r²SCAN+rVV10 run on rhombohedral La4S3 in R-3m finished: abs. cross section per particle volume (small sphere in water, 400–700 nm) = 37 μm²/μm³, abs. cross section per particle volume (small sphere in water, 700–1350 nm) = 9.2 μm²/μm³
r²SCAN run on hexagonal MgPtIn in P-62m finished: abs. cross section per particle volume (small sphere in water, 400–700 nm) = 24 μm²/μm³, abs. cross section per particle volume (small sphere in water, 700–1350 nm) = 3.1 μm²/μm³
r²SCAN run on Mg2Pd8Ag in C2/m finished: abs. cross section per particle volume (small sphere in water, 400–700 nm) = 19 μm²/μm³, abs. cross section per particle volume (small sphere in water, 700–1350 nm) = 4.6 μm²/μm³
r²SCAN run on tetragonal LaMg4 in I4/m finished: abs. cross section per particle volume (small sphere in water, 400–700 nm) = 20 μm²/μm³, abs. cross section per particle volume (small sphere in water, 700–1350 nm) = 3.7 μm²/μm³